Within DFT-r2SCAN, monoclinic Cr5NiS8 in #10 (remark: without LO-TO splitting) is found to have an ω_max(Γ) of 368 cm-1.